Calculated properties

According to r2SCAN+U, Co2FePaO6 (R3) has an absolute local spin moment on Co including SOC of 2.54 μ_B, an absolute local spin moment on Fe including SOC of 3.99 μ_B and a total ms (with SOC) of 4.99 μB per formula unit. According to PBEsol, the (110) facet of BaScAgS2Se (Cmcm) (11.5 Å thick film) has a VBM depth below vacuum of 4.6 eV. At the r2SCAN+U level, SrCu2(SeO3)2Cl2 (P21) shows a volume per atom of 16 Å³ per atom. According to r2SCAN+rVV10, Fr2AgAuCl6 (I4/mmm) has a mean net atomic charge of Fr from Bader analysis of 0.89 e, a mean net atomic charge of Ag from Bader analysis of 0.68 e, a mean net atomic charge of Au from Bader analysis of 0.78 e and a mean net atomic charge of Cl from Bader analysis of -0.54 e. At the revTPSS level, CaZr2Mo (P4/mmm) shows a N(E) within ~0.2 eV of EF of 0.938 states/eV per atom and a mean Fermi speed of 2.397 10⁵ m/s. According to r2SCAN, PbAl2Sb2O7 (R32) has an effective mass of holes in the a–b plane of 1.1 mₑ and a hole effective mass along the c axis of 0.79 mₑ. According to r2SCAN+rVV10 with HSE06 band edges, Pnma CaSc2O4(100) on P-3m1 Hf2N2S(0001) has a VBO (film relative to the substrate) of -1.35 eV and a CBO (film relative to the substrate) of 2.10 eV. According to HSE06, NaTaCl6 (P21/c) has a theoretical Eg^dir of 4.08 eV, a theoretical band gap with SOC of 4.00 eV and a theoretical spin-orbit-corrected direct band-gap energy of 4.02 eV. At the r2SCAN level, BaTaTeO6 (P-31c) (remark: has imaginary modes; without LO-TO splitting) shows an ω_max(Γ) of 703 cm^-1. At the r2SCAN level, Fe3Rh4Ge (P4/mmm) shows a small-sphere absorption in water over the 400–700 nm range of 9.5 μm²/μm³ and a small-sphere absorption in water over the 700–1350 nm range of 2.6 μm²/μm³. At the r2SCAN level, Ba4Pd2Pt (I-42d) shows an unscreened plasma frequency of 1.84 eV, a √⟨v_F²⟩ of 3.37 ×10⁵ m/s, a figure of merit ρ0λ of 54.2 ×10⁻¹⁶ Ω m², a plasma frequency along the direction where it is lowest of 1.81 eV, a largest principal plasma frequency of 1.89 eV and a product of bulk resistivity and mean free path (ρ0λ) along the optimal axis of 51.1 ×10⁻¹⁶ Ω m². At the r2SCAN+rVV10 shifted to the HSE06 gap level, DyHI2 (R3m) (remark: 4f levels left out) shows a lowest photon energy with direct absorption coefficient α_dir ≥ 1 μm⁻¹ of 4.01 eV, a theoretical absorption edge offset above Eg of 0.35 eV, a lowest photon energy with direct absorption coefficient α_dir ≥ 10 μm⁻¹ of 4.08 eV, a direct absorption coefficient at 589 nm of 0.00 per μm and an ideal solar cell efficiency for a 0.5 μm thick absorber with direct absorption only of 0.0 %. According to PBEsol, CoIn2 (Fm-3m) has a B0 of 100 GPa. According to r2SCAN+rVV10, KAuPaTe4 (P21/m) has a mean net atomic charge of K from Bader analysis of 0.81 e, a mean net atomic charge of Au from Bader analysis of -0.42 e, a mean net atomic charge of Pa from Bader analysis of 1.87 e and a mean net atomic charge of Te from Bader analysis of -0.56 e. According to r2SCAN+U, Np2O(PO4)2 (Cmce) has an E_above_hull of 0.0 meV per atom and a volumetric mass density of 5.59 g/cm³. According to HSE06, Mg3Y2Sc (P4/mmm) has a lowest zone-center optical phonon frequency (negative if imaginary) of 92.43 cm^-1. At the r2SCAN level, KNaRhF6 (P312) shows a formation energy of -2.4 eV/atom. At the HSE06 level, Sr3LaMn2Ti2O12 (R-3m) shows a theoretical bandgap of 1.9 eV. At the r2SCAN level, the (001) surface of LiNiAsO4 (Imma) shows a VBM depth below vacuum of 7.1 eV. At the r2SCAN level, MgInGa2 (Cmcm) shows a magnitude of the In quadrupole coupling constant of 60.2 MHz, a highest-frequency In NQR line of 9.95 MHz, a gallium electric field gradient (Vzz) of 3.86 ×10²¹ V/m², an EFG asymmetry parameter η at the Ga site of 0.10, a magnitude of the Ga quadrupole coupling constant of 16.0 MHz and a highest-frequency Ga NQR line of 8.00 MHz. At the r2SCAN+rVV10 level, a NdCd (110)/Cu (111) junction, fit 3 shows a work of separation of 2.61 J/m², a d_min (film–substrate) of 2.65 Å and a contact potential difference Φ(film) − Φ(substrate) of -1.46 eV. According to r2SCAN+rVV10, Cd4MnS5 (R3m) has a manganese electric field gradient (Vzz) of -0.32 ×10²¹ V/m², an EFG asymmetry parameter η at the Mn site of 0.90, a magnitude of the Mn quadrupole coupling constant of 2.55 MHz and a highest-frequency Mn NQR line of 0.685 MHz. At the r2SCAN level, WRhZn (P4/nmm) shows a per-atom electron population of the occupied W(5d) states of 4.9, a normalized first moment of the occupied W 5d projected density of states about EF of -2.76 eV, a per-atom electron population of the occupied Rh(4d) states of 8.4, a normalized first moment of the occupied Rh 4d projected density of states about EF of -2.87 eV, a per-atom electron population of the occupied Zn(3d) states of 10 and a normalized first moment of the occupied Zn 3d projected density of states about EF of -7.49 eV. According to PBEsol, Cd3SSe2 (Cmc21) (remark: doubtful) has an avg. NN distance rNN of 2.560 Å, a lattice constant a of 12.73 Å and a lattice parameter b of 7.345 Å.